First-principles data

According to DFT-r2SCAN, Li4Zn3Ge (space group P-4m2) has a volume of 14 Å³/atom.